Computed values

compound & space group & case & method & remark & result \\
\hline
α-AgGaO$_{2}$ & R-3m, #166 & temperature: 300 & Boltzmann equation in the hybrid HSE06 & - & HSE06-BTE ⟨κ$_{l}$⟩ at room temperature 22.43 W/m-K; phonon thermal conductivity κ$_{ph}$ in the direction where it is lowest, from the Boltzmann equation with HSE06 at room temperature 19.16 W/m-K; ratio of maximum to minimum directional lattice thermal conductivity at room temperature from the Boltzmann transport equation with HSE06 1.51; average phonon linewidth-to-frequency ratio at room temperature from the Boltzmann transport equation with HSE06 1.63 %; coherence fraction κ$_{C}$/κ$_{L}$ at room temperature (HSE06, BTE) 0.78 % \\
VCoB$_{3}$ & Cmcm, #63 & - & r²SCAN & - & reflectance at a wavelength of 58.4 nm from time-dependent density functional theory 37.9 %; reflectance at a wavelength of 30.4 nm from time-dependent density functional theory 0.75 %; TD-DFT optical penetration depth δ$_{p}$ at λ = 58.4 nm 5.9 nm; TD-DFT optical penetration depth δ$_{p}$ at λ = 30.4 nm 22.1 nm \\
LaY$_{4}$Al$_{2}$ & R-3m, #166 & (10-11) facet, 9.0 Å thick film & HSE06 & - & calculated electronic band gap 0.00 eV \\
Pnma GeS(001) on Fd-3m Ca2Ta2O7(110) & - & - & r²SCAN+rVV10 & - & W$_{sep}$ 0.78 J/m2; minimum interfacial distance 1.80 Å; interfacial dipole energy 0.58 eV \\
perovskite BiInO$_{3}$ & Pna2$_{1}$, #33 & In-on-Bi antisite defect (InBi) & HSE06 & further charges may be stable & transition level (−2/0) above E$_{v}$ 3.12 eV; transition level (−2/0) below E$_{c}$ 1.05 eV \\
Sc$_{3}$CBi & Cmcm, #63 & - & r²SCAN & - & mean atomic volume 19.8 Å³/atom \\
R-3m Bi$_{2}$Te$_{2}$S(0001) grown on Pnma GeS(100) & - & - & r²SCAN+rVV10 & - & W$_{sep}$ 0.315 J/m2; minimum interfacial distance 3.63 Å; interfacial dipole energy -0.0350 eV \\
LaMg$_{3}$In$_{2}$ & Immm, #71 & - & r²SCAN & - & electron population outside the atomic regions per formula unit 0.08 \\
Ba$_{3}$CaGe$_{2}$ & Ibam, #72 & - & r²SCAN & - & energy above the hull (EAH) 43 meV per atom; cohesive energy E$_{c}$ 3.30 eV per atom; density ρ 4.36 g/cm3 \\
Sr$_{4}$PdGa$_{3}$ & Pmm2, #25 & - & r²SCAN & - & number of electrons in occupied 4d states per Pd atom 9.5; mean energy of the filled palladium 4d states measured from the Fermi level -3.05 eV; number of electrons in occupied 4s states per Ga atom 1.4; mean energy of the filled gallium 4s states measured from the Fermi level -5.96 eV; number of electrons in occupied 4p states per Ga atom 2.9; mean energy of the filled gallium 4p states measured from the Fermi level -1.50 eV \\
a-TiO$_{2}$–La$_{2}$O$_{3}$–Nb$_{2}$O$_{5}$–TeO$_{2}$ (34.8 mol% TiO$_{2}$, 16.8 mol% La$_{2}$O$_{3}$, 12.3 mol% Nb$_{2}$O$_{5}$, 36.1 mol% TeO$_{2}$) & - & - & r²SCAN with HSE06's shift & a learned potential made the glass & calculated Tauc optical gap 3.887 eV; RI at 633 nm 2.177 \\
CsMgBi & P4/nmm, #129 & (100) facet, 10.0 Å thick film & BLYP+D3(BJ) & - & valence band maximum below the vacuum level 2.39 eV \\
La$_{4}$P$_{3}$Sb & Pmmm, #47 & - & PBEsol & - & density of states within about 0.4 eV of the Fermi energy 0.200 states/eV per atom \\
amorphous Co88B12 & - & - & r²SCAN & a learned potential made the glass & density ρ 8.590 g/cm3; average CN 12.375; bond length averaged over all bonds 2.447 Å; energy of formation 0.079 eV per atom \\
NbPdZn$_{2}$ & P4/mmm, #123 & - & r²SCAN & - & basal-plane ρ$_{e}$-ph at room temperature 12.60 micro-ohm cm; e-ph resistivity at room temperature (I ∥ c) 18.92 micro-ohm cm; electron-phonon coupling constant λ 0.361; electronic MFP λ$_{e}$ (T = 300 K) 9.596 nm \\
Ba$_{3}$Ga(BO$_{3}$)$_{3}$ & R-3, #148 & - & r²SCAN & - & stiffness coefficient c$_{15}$ 11.8 GPa \\
WMo$_{2}$Te$_{2}$Se$_{4}$ & P3m1, #156 & - & r²SCAN+rVV10 & - & calculated direct gap E$_{g}$,dir with spin-orbit coupling included 0.29 eV \\
baddeleyite-type TaON & - & - & r²SCAN & - & m$_{h}$* (Fröhlich model) 1.9 m0; Frohlich mass (electron) 0.95 m0 \\
alpha-Al2O3 & R-3c & Mg on Al's site next to Ti on Al's site & HSE06 & shallow levels aren't counted & maximum stable defect charge q 1 e; q$_{min}$ (most negative stable charge) -2 e \\
Li2SrTiO4 & I-42m & on the lattice of Li2BaTiO4 & PBEsol+D3(BJ) & - & static dielectric constant 11.6 \\
YZrF$_{7}$ & P2$_{1}$, #4 & p-type conduction & HSE06 with spin–orbit coupling & The holes are so heavy that they may hop rather than move in bands, which the calculation assumes & peak relaxation-time-normalized power factor at room temperature 3.5 ×10¹⁰ W/(m K² s); peak relaxation-time-normalized power factor at 600 K 3.3 ×10¹⁰ W/(m K² s); peak relaxation-time-normalized power factor at 900 K 3.9 ×10¹⁰ W/(m K² s) \\
chalcopyrite CuGaSe$_{2}$ & - & (101) facet, outermost layer Se, subsurface Ga, Se and Ga, from the bulk band edges & r²SCAN & - & valence band maximum below the vacuum level 5.11 eV \\
wolframite-type ScNbO$_{4}$ & P2/c, #13 & - & r²SCAN & - & mean atomic volume 11.6 Å³/atom \\
HfAu & P4/nmm, #129 & - & r²SCAN & - & λ$_{ep}$ 0.26; relative contribution of the three lowest phonon branches to λ 38 %; superconducting critical temperature T$_{c}$ 0.00 K; anisotropic T$_{c}$ 0.00 K; renormalized Sommerfeld coefficient γ$_{0}$(1 + λ$_{ep}$) 2.8 mJ/(K² mol of formula units); total DOS at the Fermi level (both spins) 0.46 per eV per atom \\